{"compound": "O3-NaRhO2", "space_group": "R-3m", "system": "interstitial Rh", "method": "r2SCAN with HSE06 band edges", "emission width at 300 K (hole capture at charge 0) [eV]": 0.28}
{"compound": "S3Sb8Se9", "space_group": "P-1", "method": "r2SCAN+rVV10", "density [g/cm³]": 5.44, "energy above competing phases [meV/atom]": 3, "cohesive energy [eV/atom]": 3.09}
{"compound": "YZrFe8B2", "space_group": "P6/mmm", "method": "r2SCAN + SOC", "magnetic anisotropy constant [MJ/m³]": -1.06, "magnetic anisotropy energy [meV per magnetic atom]": -0.13, "spin magnetisation [T]": 1.25}
{"compound": "LiCeTe2", "space_group": "R-3m", "method": "r2SCAN+rVV10", "energy above hull [meV/atom]": 15, "cohesive energy [eV/atom]": 4.26, "density [g/cm³]": 5.43, "formation energy with spin-orbit coupling [eV/atom]": -1.506}
{"compound": "Ca2MgPt2Sn3", "space_group": "Cm", "method": "r2SCAN meta-GGA", "plasma frequency [eV]": 3.81, "rms Fermi velocity [×10⁵ m/s]": 5.73, "resistivity times mean free path [×10⁻¹⁶ Ω m²]": 21.7, "lowest plasma frequency [eV]": 3.31, "highest plasma frequency [eV]": 4.57, "resistivity times mean free path along best axis [×10⁻¹⁶ Ω m²]": 15.6}
{"compound": "amorphous In0.83Si0.1W0.07O1.655", "method": "r2SCAN+rVV10", "remark": "a learned potential made the glass", "density [g/cm³]": 6.50}
{"compound": "Al2SeSi", "space_group": "I-42d", "method": "r2SCAN meta-GGA", "static permittivity": 11.8}
{"compound": "alpha-NaFeO2-type BiKS2", "system": "point defect Vac_S, under the most favorable growth conditions for the defect", "method": "r2SCAN+rVV10 with HSE06 band edges", "remark": "further charges may be stable", "formation energy with Fermi level at valence band top (charge +2) [eV]": -1.48, "formation energy with Fermi level at valence band top (charge +1) [eV]": -0.06, "formation energy with Fermi level at valence band top (charge 0) [eV]": 1.34}
{"compound": "Ni2Sc3Sn4", "space_group": "C2/m", "method": "r2SCAN meta-GGA", "plasma frequency [eV]": 2.88, "rms Fermi velocity [×10⁵ m/s]": 3.53, "resistivity times mean free path [×10⁻¹⁶ Ω m²]": 22.7, "lowest plasma frequency [eV]": 1.83, "highest plasma frequency [eV]": 3.50, "resistivity times mean free path along best axis [×10⁻¹⁶ Ω m²]": 15.9}
{"compound": "Ga2Mg2S5", "space_group": "P-3m1", "system": "ultrathin sheet, 1-layer slab", "method": "DFT-LDA", "mean electron mass [m_e]": 0.19}
{"compound": "spinel-type ZnAl2O4(001) covered by Cr(110)", "method": "r2SCAN+rVV10", "remark": "this method failed a lab check: a work of adhesion's change between two substrates", "work of separation [J/m²]": 1.54, "work of adhesion (at most twice the metal's surface energy) [J/m²]": 1.54, "contact angle [degrees]": 121}
{"compound": "MnInCr2O6", "space_group": "P1", "system": "at 300 K", "method": "r2SCAN+U", "lattice thermal conductivity within one 100 nm grain (a) [W/(m K)]": 5.9, "lattice thermal conductivity within one 100 nm grain (b) [W/(m K)]": 5.7, "lattice thermal conductivity within one 100 nm grain (c) [W/(m K)]": 5.9}
{"compound": "Cs2F5Pd", "space_group": "P4/mmm", "method": "r2SCAN shifted to the HSE06 gap", "theoretical onset above band gap [eV]": 0.01, "onset of direct absorption at 10 per μm [eV]": 3.01, "direct absorption at 589 nm [per μm]": 0.00, "efficiency of an ideal solar cell 0.5 μm thick by direct absorption [%]": 4.4}
{"compound": "Ba3Ti4O9", "space_group": "C2", "system": "(001) surface, ending in Ti over 3 O", "method": "r2SCAN+U", "outer atoms move out from slab middle (Ti) [Å]": -0.57}
{"compound": "Ba3Fe2O9Pt", "space_group": "P-3m1", "method": "r2SCAN+U", "electrons per atom (filled shells, O 2p)": 5.1, "band centre from the Fermi level (filled shells, O 2p) [eV]": -2.41}
{"compound": "Mg2O6TeZn", "space_group": "R3", "method": "r2SCAN meta-GGA", "energy above hull [meV/atom]": 25, "cohesive energy [eV/atom]": 4.45, "density [g/cm³]": 5.25, "formation energy with spin-orbit coupling [eV/atom]": -2.022}
{"compound": "Ac2O4Zn", "space_group": "I4/mmm", "system": "+0.5% (001) biaxial strain", "method": "DFT (PBEsol)", "volume [Å³/atom]": 14.7}
{"compound": "P63/mmc Zn(10-10) on Pnma CuSbS2(001)", "method": "r2SCAN+rVV10", "shortest distance across [Å]": 2.36, "interface dipole [eV]": 0.219}
{"compound": "D0c AlPt3", "system": "point defect Mn_Al, substituted fraction x = 1/8", "method": "r2SCAN meta-GGA", "net spin moment of the cell [μB]": 4.704, "largest spin moment on one atom [μB]": 4.197}
{"compound": "As2MgRb2Yb", "space_group": "P-4m2", "method": "r2SCAN+rVV10", "theoretical band gap [eV]": 0.20}
{"compound": "CGe2Si4Sn", "space_group": "Cm", "system": "-4.5% (001) biaxial strain", "method": "optPBE-vdW", "remark": "doubtful", "lowest optical phonon at the zone centre (negative if imaginary) [cm⁻¹]": 53.52}
{"compound": "Sc2Se3", "space_group": "P21/m", "method": "DFT-LDA", "theoretical smallest direct gap [eV]": 0.959, "experimental value": "Sc2Se3 (Fddd): band gap = 2.13 eV"}
{"compound": "Ta2RhZn", "space_group": "P4/nmm", "system": "no spin", "method": "r2SCAN meta-GGA", "energy of formation [eV/atom]": -0.28}
{"compound": "Bi4SSe3Te2", "space_group": "Pm", "method": "rVV10", "volume [Å³/atom]": 31.4}